Simulation summary

Ca3Fe2N4 in Imm2 by DFT-r2SCAN -> electrons per atom (filled shells, Fe 3d) 6.3, band centre from the valence band top (filled shells, Fe 3d) -2.51 eV, electrons per atom (filled shells, N 2p) 4.4, band centre from the valence band top (filled shells, N 2p) -2.87 eV
Cu2ZnSnSe2S2 in Fmm2 by DFT-r2SCAN -> electrons per atom (filled shells, Sn 5p) 2.0, electrons per atom (filled shells, Se 4p) 4.8, band centre from the valence band top (filled shells, Se 4p) -3.73 eV, electrons per atom (filled shells, S 3p) 4.9, band centre from the valence band top (filled shells, S 3p) -4.30 eV
Rb6I2BrCl2 in C2/m by r2SCAN+rVV10 -> electrons per atom (filled shells, Cl 3p) 5.8, band centre from the Fermi level (filled shells, Cl 3p) -5.27 eV
Ag2NiPdO4 in P2/m by r2SCAN+U -> electrons per atom (filled shells, Ag 4d) 9.7, band centre from the Fermi level (filled shells, Ag 4d) -4.06 eV, electrons per atom (filled shells, Ni 3d) 8.2, band centre from the Fermi level (filled shells, Ni 3d) -3.25 eV, electrons per atom (filled shells, Pd 4d) 7.9, band centre from the Fermi level (filled shells, Pd 4d) -4.80 eV
monoclinic Y₅O₄(SeO₃)₂Br₃ in #12 by DFT-r2SCAN -> electrons per atom (filled shells, O 2p) 4.9, band centre from the valence band top (filled shells, O 2p) -2.59 eV
orthorhombic SrLu₂S₄ in #62 by DFT-r2SCAN -> electrons per atom (filled shells, Lu 5d) 1.9, electrons per atom (filled shells, Lu 4f) 14, band centre from the valence band top (filled shells, Lu 4f) -3.83 eV, electrons per atom (filled shells, S 3p) 4.9, band centre from the valence band top (filled shells, S 3p) -2.01 eV
monoclinic NbCo₂B₂ in #11 by DFT-r2SCAN -> electrons per atom (filled shells, Nb 4d) 4.1, band centre from the Fermi level (filled shells, Nb 4d) -3.11 eV, electrons per atom (filled shells, Co 3d) 7.8, band centre from the Fermi level (filled shells, Co 3d) -2.31 eV, electrons per atom (filled shells, B 2p) 2.6, band centre from the Fermi level (filled shells, B 2p) -4.34 eV
orthorhombic AgInTeS in #24 by r2SCAN+rVV10 -> electrons per atom (filled shells, Ag 4d) 9.9, band centre from the valence band top (filled shells, Ag 4d) -3.37 eV, electrons per atom (filled shells, In 5s) 1.0, band centre from the valence band top (filled shells, In 5s) -6.25 eV, electrons per atom (filled shells, In 5p) 1.6, electrons per atom (filled shells, Te 5s) 1.7
rhombohedral PaHTeSe in #160 by r2SCAN+rVV10 -> electrons per atom (filled shells, Pa 6d) 3.0, electrons per atom (filled shells, Pa 5f) 1.6, band centre from the valence band top (filled shells, Pa 5f) -1.15 eV, electrons per atom (filled shells, H 1s) 1.0, band centre from the valence band top (filled shells, H 1s) -3.82 eV, electrons per atom (filled shells, Te 5s) 1.7
orthorhombic EuCuScSeS₂ in #63 by DFT-r2SCAN -> electrons per atom (filled shells, Se 4p) 4.8, band centre from the valence band top (filled shells, Se 4p) -4.27 eV, electrons per atom (filled shells, S 3p) 4.8, band centre from the valence band top (filled shells, S 3p) -4.14 eV
hexagonal Mn(OH)Br in #186 by r2SCAN+U+rVV10 -> electrons per atom (filled shells, Br 4p) 5.6, band centre from the valence band top (filled shells, Br 4p) -2.43 eV
orthorhombic Ba₂Fe₄CP₃ in #38 by DFT-r2SCAN -> electrons per atom (filled shells, Ba 5p) 6.0, band centre from the Fermi level (filled shells, Ba 5p) -14.09 eV, electrons per atom (filled shells, Fe 3d) 6.8, band centre from the Fermi level (filled shells, Fe 3d) -2.85 eV, electrons per atom (filled shells, C 2p) 3.6, band centre from the Fermi level (filled shells, C 2p) -3.87 eV
tetragonal Zr₅Au₃ in #123 by DFT-r2SCAN -> electrons per atom (filled shells, Zr 4d) 3.1, band centre from the Fermi level (filled shells, Zr 4d) -1.80 eV, electrons per atom (filled shells, Au 5d) 9.5, band centre from the Fermi level (filled shells, Au 5d) -5.29 eV
tetragonal Ce₂VZnAs₂O₂ in #115 by DFT-r2SCAN -> electrons per atom (filled shells, Ce 5d) 1.5, band centre from the Fermi level (filled shells, Ce 5d) -4.89 eV, electrons per atom (filled shells, Ce 4f) 1.2, band centre from the Fermi level (filled shells, Ce 4f) -0.89 eV, electrons per atom (filled shells, V 3d) 4.0, band centre from the Fermi level (filled shells, V 3d) -1.70 eV
Cs4SrH6 in R-3c by r2SCAN+rVV10 -> electrons per atom (filled shells, Cs 5p) 6.0, band centre from the valence band top (filled shells, Cs 5p) -8.07 eV, electrons per atom (filled shells, H 1s) 1.6, band centre from the valence band top (filled shells, H 1s) -0.62 eV
cubic Sr₆NbO₈ in #225 by DFT-r2SCAN -> electrons per atom (filled shells, Nb 4d) 2.9, band centre from the valence band top (filled shells, Nb 4d) -5.01 eV, electrons per atom (filled shells, O 2p) 5.3, band centre from the valence band top (filled shells, O 2p) -4.88 eV
tetragonal La₂Ni₄PtGe₃ in #115 by DFT-r2SCAN -> electrons per atom (filled shells, La 5d) 2.2, band centre from the Fermi level (filled shells, La 5d) -2.87 eV, electrons per atom (filled shells, La 4f) 0.2, band centre from the Fermi level (filled shells, La 4f) -1.97 eV, electrons per atom (filled shells, Ni 3d) 8.9, band centre from the Fermi level (filled shells, Ni 3d) -1.87 eV
monoclinic Cs₂NpF₇ in #15 by r2SCAN+U -> electrons per atom (filled shells, Cs 5p) 5.9, band centre from the valence band top (filled shells, Cs 5p) -5.48 eV, electrons per atom (filled shells, Np 6d) 1.3, band centre from the valence band top (filled shells, Np 6d) -3.82 eV, electrons per atom (filled shells, Np 5f) 3.3, band centre from the valence band top (filled shells, Np 5f) -1.64 eV
monoclinic Rh₃Cu₇ in #12 by DFT-r2SCAN -> electrons per atom (filled shells, Rh 4d) 8.5, band centre from the Fermi level (filled shells, Rh 4d) -2.30 eV, electrons per atom (filled shells, Cu 3d) 9.7, band centre from the Fermi level (filled shells, Cu 3d) -2.67 eV
tetragonal YMnRhGe₂ in #119 by DFT-r2SCAN -> electrons per atom (filled shells, Ge 4s) 1.3, band centre from the Fermi level (filled shells, Ge 4s) -9.52 eV, electrons per atom (filled shells, Ge 4p) 3.1, band centre from the Fermi level (filled shells, Ge 4p) -3.57 eV
monoclinic RbAcCoO₄ in #11 by r2SCAN+U -> electrons per atom (filled shells, Ac 5f) 0.4, band centre from the valence band top (filled shells, Ac 5f) -1.91 eV, electrons per atom (filled shells, O 2p) 4.9, band centre from the valence band top (filled shells, O 2p) -1.85 eV
triclinic Zn₂Mn(AsO₄)₂ in #2 by r2SCAN+U -> electrons per atom (filled shells, Zn 3d) 9.9, band centre from the valence band top (filled shells, Zn 3d) -5.08 eV, electrons per atom (filled shells, Mn 3d) 5.1, band centre from the valence band top (filled shells, Mn 3d) -2.77 eV, electrons per atom (filled shells, As 4s) 0.5, band centre from the valence band top (filled shells, As 4s) -9.86 eV
Ti6PdN in P-1 by DFT-r2SCAN -> electrons per atom (filled shells, Ti 3d) 2.8, band centre from the Fermi level (filled shells, Ti 3d) -1.48 eV, electrons per atom (filled shells, Pd 4d) 9.1, band centre from the Fermi level (filled shells, Pd 4d) -4.09 eV, electrons per atom (filled shells, N 2p) 4.1, band centre from the Fermi level (filled shells, N 2p) -5.42 eV
monoclinic Zr₂Fe₁₂As₇ in #6 by DFT-r2SCAN -> electrons per atom (filled shells, As 4p) 4.0, band centre from the Fermi level (filled shells, As 4p) -5.05 eV